Task: estimate the DFT-PBEsol result for CuInSe2 in P-4m2.
Answer: unit cell volume (4 atoms) 96.56 Å³

Task: estimate the DFT-PBEsol result for intermetallic NbCoSn in P-62m.
Answer: cell volume 143.1 Å³ and number of formula units Z 3

Q: What does DFT-PBEsol give for the strontium palladium gold nitride Sr₂PdAuN in P4/mmm?
A: The volume of the conventional unit cell is 108.1 Å³, the number of atoms in the cell is 5 and the volume per atom is 21.62 Å³.

Q: What does DFT (r2SCAN) give for the sodium actinium lead sulfide NaAcPb₂S₄ in I4/mmm?
A: The volume of the unit cell (Z = 2) is 429.3 Å³ and the volume per atom is 26.83 Å³.

Q: What does DFT (r2SCAN) give for intermetallic Ta₂Rh₂GaAl in Amm2?
A: The cell volume V is 181.3 Å³ and the number of formula units Z is 2.

Q: What does DFT-PBEsol give for Ge1 O8 Si2 Sn1 in Cmm2?
A: The cell volume is 222.4 Å³ and the number of formula units Z is 2.

Task: estimate the DFT (r2SCAN) result for Ac1 H1 Ru1 Si1 in P4/nmm.
Answer: conventional cell volume (Z = 2) 147.8 Å³

Q: What does MS2 give for the hafnium tantalum niobium sulfide HfTaNb₂S₂ in P4mm?
A: The cell volume is 105.7 Å³ and the number of formula units Z is 1.

Task: estimate the r²SCAN+rVV10 result for Se1 Te1 Zn2 in P-4m2.
Answer: unit cell volume (4 atoms) 100.8 Å³

Q: What does DFT (r2SCAN) give for CsKVF2Br4 in I-4m2?
A: The conventional cell volume is 551.2 Å³ and the number of atoms in the cell is 18.

Q: What does DFT (r2SCAN) give for KBaScMoO6 in F-43m?
A: The conventional cell volume is 529.6 Å³ and the number of formula units Z is 4.

Task: estimate the DFT (r2SCAN) result for intermetallic TaW₂ in Fd-3m.
Answer: unit cell volume 416.0 Å³ and number of formula units Z 8

Q: What does DFT (r2SCAN) give for intermetallic Ti₄RhIr₃ in I4/mmm?
A: The unit cell volume is 237.3 Å³ and the number of atoms in the cell is 16.

Q: What does GAM give for HfNbBN in R3m?
A: The unit-cell volume (hexagonal axes, Z = 3) is 142.6 Å³.

Q: What does DFT-PBE give for BaIr2Ga2 in P4/nmm?
A: The unit cell volume is 205.4 Å³, the number of formula units Z is 2 and the volume per atom is 20.54 Å³.

Task: estimate the DFT (r2SCAN) result for Na2 S6 Sb2 Ti1 in C2/m.
Answer: cell volume V 505.3 Å³ and number of formula units Z 2

Q: What does SevenNet-0 (machine-learned potential) give for In2VO5 in Cmcm?
A: The unit-cell volume (32 atoms) is 438.8 Å³ and the volume per atom is 13.71 Å³.

Task: estimate the DFT (r2SCAN) result for SrBeGeO4 in Cc.
Answer: unit cell volume (Z = 4) 355.9 Å³

Q: What does vdW-DF-C09 give for Br2 In1 Nb1 P2 in P2/m?
A: The conventional cell volume is 145.6 Å³ and the number of formula units Z is 1.

Q: What does DFT-PBEsol give for Ga5 P4 Sb1 in R3m?
A: The conventional cell volume (hexagonal axes) is 649.2 Å³ and the number of atoms in the cell is 30.

Q: What does DFT-PBEsol give for IrAlO4 in I41md?
A: The conventional cell volume (Z = 4) is 233.3 Å³.

Task: estimate the DFT-PBEsol result for BaV2O6 in Pbam.
Answer: conventional cell volume (Z = 2) 230.2 Å³

Q: What does hybrid DFT (HSE06) give for the rubidium hafnium oxide Rb₂Hf₂O₅ in C2/m?
A: The volume of the conventional unit cell (Z = 2) is 347.0 Å³ and the volume per atom is 19.28 Å³.

Task: estimate the DFT (r2SCAN) result for intermetallic Ba₄Mg₅Y in P4/mmm.
Answer: unit cell volume 383.6 Å³ and number of formula units Z 1

Q: What does DFT (r2SCAN) give for BiRh2O5 in Cmcm?
A: The unit-cell volume (32 atoms) is 387.8 Å³ and the volume per atom is 12.12 Å³.

Task: estimate the hybrid DFT (HSE06) result for the zirconium titanium ruthenium germanide ZrTiRu₄Ge₂ in P4/mmm.
Answer: unit cell volume (8 atoms) 114.5 Å³

Q: What does DFT (LDA) give for Cd3 S1 Te5 Zn3 in Cm?
A: The cell volume V is 689.1 Å³ and the number of atoms in the cell is 24.

Task: estimate the DFT (r2SCAN) result for intermetallic WPtCu in I4mm.
Answer: unit-cell volume 84.65 Å³ and number of atoms in the cell 6

Q: What does r²SCAN+rVV10 give for Mn1 Mo2 S2 Se4 in P3m1 (remark: not the ground state; doubtful)?
A: The cell volume V is 183.9 Å³, the number of atoms in the cell is 9 and the volume per atom is 20.44 Å³.

Task: estimate the DFT-PBE result for germanium-I.
Answer: unit cell volume 191.9 Å³ and number of atoms in the cell 8

Q: What does DFT (r2SCAN) give for Pd2CuSn in P4/mmm?
A: The volume of the unit cell (Z = 1) is 61.40 Å³.

Q: What does PET-OMat-S (machine-learned potential) give for Mg2CdO3 in Cmcm?
A: The cell volume (24 atoms) is 269.0 Å³.